Computed values

elpasolite K2NaInF6 was studied in PBE, where its unit cell volume (40 atoms) equals 665.2 Å³ and its volume per atom equals 16.63 Å³.